DFT results

PET-OMAD-S (machine-learned potential) predicts that NaCl-type ZnTe has a cell volume (8 atoms) of 181.4 Å³. r²SCAN gives HfCo5 (space group F-43m) a volume of the conventional unit cell (24 atoms) of 298.8 Å³ and a volume per atom of 12.45 Å³.